Computed values

| Crystal | Symmetry | Method | Remark | Result |
|---|---|---|---|---|
| Hg₂AsI | Pmma, No. 51 | r2SCAN+D4 | - | total magnetic moment per formula unit 0.00 μB |
| HfIrGa | Pnma, No. 62 | r²SCAN | - | magnetic moment per formula unit 0.00 μB |
| GdNb₂O₆ | P1̄, No. 2 | r2SCAN+rVV10 | - | net magnetic moment 0.00 μB/formula unit |
| LaCeGeI₂ | P3m1, No. 156 | r2SCAN+rVV10 | - | net moment per formula unit 0.00 μB |
| Fe2Mo | P63/mmc | PBE | doubtful | magnetic moment 1.14 μB/formula unit |
| InAl₂TiO₆ | P1, No. 1 | r2SCAN+U | the magnetic order is undecided | total spin moment 1.0 μB per formula unit |
| InGe₇ | P4̄3m, No. 215 | r²SCAN | - | magnetic moment 0.00 μB/formula unit |
| Rb3Cr3Se2S4 | P1 | MS-B86bl | another spin order may be lower | net moment per formula unit 9.0 μB |